First-principles data

[a learned potential, harmonic, on a structure that the potential relaxed and DFT didn't] LaMgAu3In3 (space group Pmm2, no. 25), element: La: ratio of the lowest phonon gap's upper edge to its lower (1 if there is no gap) by a learned potential = 1.19, zero-point energy by a learned potential = 21.1 meV per atom, vibrational entropy at 298 K by a learned potential = 351.2 J/(mol K), mean frequency of La's vibrations by a learned potential = 76 cm⁻¹, root-mean-square displacement of La along one axis at 298 K by a learned potential = 0.107 Å
[a learned potential, harmonic, on a structure that the potential relaxed and DFT didn't] RbCdVSe4 (space group I-4), element: Rb: ratio of the lowest phonon gap's upper edge to its lower (1 if there is no gap) by a learned potential = 1.05, zero-point energy by a learned potential = 25.7 meV per atom, vibrational entropy at 298 K by a learned potential = 306.6 J/(mol K), mean frequency of Rb's vibrations by a learned potential = 54 cm⁻¹, root-mean-square displacement of Rb along one axis at 298 K by a learned potential = 0.264 Å
[a learned potential, harmonic, on a structure that the potential relaxed and DFT didn't] NiBeAs (space group F-43m), element: Be: ratio of the lowest phonon gap's upper edge to its lower (1 if there is no gap) by a learned potential = 1.06, zero-point energy by a learned potential = 44.0 meV per atom, vibrational entropy at 298 K by a learned potential = 79.8 J/(mol K), mean frequency of Be's vibrations by a learned potential = 319 cm⁻¹, root-mean-square displacement of Be along one axis at 298 K by a learned potential = 0.126 Å
[a learned potential, harmonic, on a structure that the potential relaxed and DFT didn't] NaGaTe2 (space group I4/mcm, no. 140), element: Na: ratio of the lowest phonon gap's upper edge to its lower (1 if there is no gap) by a learned potential = 1.04, zero-point energy by a learned potential = 21.5 meV per atom, vibrational entropy at 298 K by a learned potential = 172.8 J/(mol K), mean frequency of Na's vibrations by a learned potential = 105 cm⁻¹, root-mean-square displacement of Na along one axis at 298 K by a learned potential = 0.199 Å
[a learned potential, harmonic, on a structure that the potential relaxed and DFT didn't] NbReSi (space group P-62m, no. 189): ratio of the lowest phonon gap's upper edge to its lower (1 if there is no gap) by a learned potential = 1.49, zero-point energy by a learned potential = 43.2 meV per atom, vibrational entropy at 298 K by a learned potential = 82.2 J/(mol K)
[PET-OMat, harmonic (on a structure that the potential relaxed and DFT didn't)] V2Pt3 (space group I4/mmm), element: Pt: ratio of the lowest phonon gap's upper edge to its lower (1 if there is no gap) by a learned potential = 1, zero-point energy by a learned potential = 29.7 meV per atom, vibrational entropy at 298 K by a learned potential = 170.0 J/(mol K), harmonic heat capacity at 298 K by a learned potential = 118.0 J/(mol K), mean frequency of Pt's vibrations by a learned potential = 125 cm⁻¹, root-mean-square displacement of Pt along one axis at 298 K by a learned potential = 0.059 Å
[PET-OMat, harmonic (on a structure that the potential relaxed and DFT didn't)] AcNpO4 (space group C2/c): ratio of the lowest phonon gap's upper edge to its lower (1 if there is no gap) by a learned potential = 1, zero-point energy by a learned potential = 49.2 meV per atom, vibrational entropy at 298 K by a learned potential = 155.4 J/(mol K), harmonic heat capacity at 298 K by a learned potential = 127.8 J/(mol K)
[a learned potential, harmonic, on a structure that the potential relaxed and DFT didn't] Li2CdSiS4 (space group Pmn21): ratio of the lowest phonon gap's upper edge to its lower (1 if there is no gap) by a learned potential = 1.03, zero-point energy by a learned potential = 51.8 meV per atom, vibrational entropy at 298 K by a learned potential = 200.0 J/(mol K)
[a learned potential, harmonic, on a structure that the potential relaxed and DFT didn't] Tl2Cd3(CN2)4 (space group C2/m, no. 12): ratio of the lowest phonon gap's upper edge to its lower (1 if there is no gap) by a learned potential = 1.71, zero-point energy by a learned potential = 89.6 meV per atom, vibrational entropy at 298 K by a learned potential = 422 J/(mol K)
[PET-MAD, harmonic (on a structure that the potential relaxed and DFT didn't)] BaTl4 (space group I4/mmm, no. 139), element: Ba: ratio of the lowest phonon gap's upper edge to its lower (1 if there is no gap) by a learned potential = 1.12, zero-point energy by a learned potential = 11.0 meV per atom, vibrational entropy at 298 K by a learned potential = 300.0 J/(mol K), harmonic heat capacity at 298 K by a learned potential = 123.5 J/(mol K), mean frequency of Ba's vibrations by a learned potential = 49 cm⁻¹, root-mean-square displacement of Ba along one axis at 298 K by a learned potential = 0.181 Å
[a learned potential, harmonic, on a structure that the potential relaxed and DFT didn't] γ-Zn3(PO4)2, element: Zn: ratio of the lowest phonon gap's upper edge to its lower (1 if there is no gap) by a learned potential = 1.16, zero-point energy by a learned potential = 86.9 meV per atom, vibrational entropy at 298 K by a learned potential = 237 J/(mol K), mean frequency of Zn's vibrations by a learned potential = 181 cm⁻¹, root-mean-square displacement of Zn along one axis at 298 K by a learned potential = 0.095 Å; vs measured: Zn3(PO4)2 (phase not stated): standard entropy = 237 J/(mol K) (298 K)
[a learned potential, harmonic, on a structure that the potential relaxed and DFT didn't] CsMgScTe3 (space group Cmcm, no. 63), element: Cs: ratio of the lowest phonon gap's upper edge to its lower (1 if there is no gap) by a learned potential = 1.06, zero-point energy by a learned potential = 23.4 meV per atom, vibrational entropy at 298 K by a learned potential = 258.6 J/(mol K), mean frequency of Cs's vibrations by a learned potential = 54 cm⁻¹, root-mean-square displacement of Cs along one axis at 298 K by a learned potential = 0.158 Å
[a learned potential, harmonic, on a structure that the potential relaxed and DFT didn't] LiWSbO6 (space group P42nm, no. 102): ratio of the lowest phonon gap's upper edge to its lower (1 if there is no gap) by a learned potential = 1.02, zero-point energy by a learned potential = 75.3 meV per atom, vibrational entropy at 298 K by a learned potential = 153.9 J/(mol K)
[PET-MAD, harmonic (on a structure that the potential relaxed and DFT didn't)] Pd5InP (space group P4/mmm, no. 123): ratio of the lowest phonon gap's upper edge to its lower (1 if there is no gap) by a learned potential = 1.21, zero-point energy by a learned potential = 28.9 meV per atom, vibrational entropy at 298 K by a learned potential = 245.7 J/(mol K), harmonic heat capacity at 298 K by a learned potential = 165.2 J/(mol K)
[a learned potential, harmonic, on a structure that the potential relaxed and DFT didn't] Hf6NiBe22 (space group Fm-3m): ratio of the lowest phonon gap's upper edge to its lower (1 if there is no gap) by a learned potential = 1.09, zero-point energy by a learned potential = 73.3 meV per atom, vibrational entropy at 298 K by a learned potential = 493 J/(mol K)
[a learned potential, harmonic, on a structure that the potential relaxed and DFT didn't] Li2V8Au3H7 (space group I-4m2, no. 119), element: H: ratio of the lowest phonon gap's upper edge to its lower (1 if there is no gap) by a learned potential = 1.04, zero-point energy by a learned potential = 113.4 meV per atom, vibrational entropy at 298 K by a learned potential = 424 J/(mol K), mean frequency of H's vibrations by a learned potential = 1358 cm⁻¹